DFT results

CoBiNaCl6 (#163) / r2SCAN+U+rVV10 / Co-projected spin moment magnitude from a calculation with spin-orbit coupling: 2.68 μB
L12-ordered Pt3Cr / LDA / DOS near EF (about ±0.4 eV): 1.120 states/eV per atom / spin polarisation near the Fermi level: 61.94 % / highest spin moment of any atom: 2.548 μB [expt.: ordered moment = 2.22 μB (for Cr, 300 K, ordered alloy)]
YPTeSe3 (#2) / r2SCAN+rVV10 shifted to the HSE06 gap / calculated absorption threshold measured from the band-gap energy: 0.87 eV / threshold energy for direct absorption of 10 per micrometer: 2.75 eV / α_dir(589 nm): 0.96 per μm / maximum theoretical PV efficiency for a 0.5-micrometer-thick absorber (direct absorption only): 15.1 %
AlCo5Ti4 (#123) / PET-OMat-S (machine-learned potential) / lowest zone-center optical phonon frequency (negative if imaginary): 74.73 1/cm
K2TeO3 (potassium tellurite) (#147), N(O) defect / r2SCAN with HSE06 band edges / spectral width of the emission at room temperature (h⁺ capture, initial q = -1): 0.53 eV
Bi2InLi3 (#122) / r2SCAN+rVV10 / bulk modulus B: 28 GPa
ZnCa2O3 (#36), O(i) defect / HSE06 / donor level (1+/0) above Ev: 0.15 eV / donor level (1+/0) below Ec: 3.92 eV / acceptor level (0/1-) above Ev: 1.99 eV / acceptor level (0/1-) below Ec: 2.08 eV / double acceptor level (1-/2-) above Ev: 2.32 eV / double acceptor level (1-/2-) below Ec: 1.75 eV
GaNaTe2 (#140) / r2SCAN+rVV10 / E_hull: 0.0 meV per atom / cohesive energy of the solid: 3.00 eV atom⁻¹ / density ρ: 5.10 g/cc / formation enthalpy with spin-orbit coupling: -0.700 eV atom⁻¹
Rh4MgB4 (#137) / r²SCAN / Fermi-level DOS projected onto Rh 4d orbitals (per eV per Rh atom): 0.35 / Fermi-level DOS projected onto B 2p orbitals (per eV per B atom): 0.15
C40 tantalum disilicide (#180), dilute-limit Te incorporation / r²SCAN (remark: it replaces Si) / solution energy E_sol at solute saturation: 2.65 eV / solute-induced volume change: 9.5 Å³ per solute atom
film of Fe (110) on PdCoO2 (01−12) / r2SCAN+rVV10 / work of separation: 3.31 J/m2 / min(W_sep, 2γ_metal): 3.31 J/m2 / Young's contact angle: 80 ° / equilibrium interfacial distance d0: 1.61 Å
Ti3Fe2Al (P4/mmm), neutral Fe-on-Ti antisite (13-fold site), 24-atom cell / r²SCAN / mean outward NN displacement Δr around the defect: -0.051 Å / max. displacement of host atoms: 0.115 Å